Calculated properties

compound  symmetry  functional  ΔEf [eV atom⁻¹]  experiment
U2CN2  P-3m1  DFT (r2SCAN)  -1.12  -
Li₃HgCd₂Sb₃  No. 119  r²SCANh  -0.46  -
BaAg₂O₂  No. 141  DFT (PBEsol)  -1.16  -
chalcopyrite ZnSnP2  I-42d  r²SCAN+rVV10  -0.27  formation enthalpy -86.6 kJ/mol
CuIn₅Se₈  No. 81  DFT (r2SCAN)  -0.65  -
ordered Ge₀.₅Si₀.₅C  No. 160  SevenNet-0 (machine-learned potential)  0.40  -
Cd₂GeO₄  No. 70  DFT (r2SCAN)  -1.56  -
Sr₂Cu₂Hg  No. 166  DFT (PBEsol)  -0.18  -
RhPtCuAl₃  No. 99  DFT (r2SCAN)  -0.80  -
KYSiS₄  No. 4  DFT (r2SCAN)  -1.64  -
ordered Ba₁.₅Ca₀.₅Hg  No. 123  DFT (r2SCAN)  -0.40  -
Cs₂Li₃InS₄  No. 93  DFT (r2SCAN)  -1.41  -
Na₃TiOF₅  No. 4  DFT (r2SCAN)  -3.24  -
La3In4Ge  I4/mcm  DFT (r2SCAN)  -0.73  -
LiGaGe₂O₆  No. 146  hybrid DFT (HSE06)  -1.84  -
Nb₅Co₉Ga₃Ge₂  No. 160  DFT (r2SCAN)  -0.33  -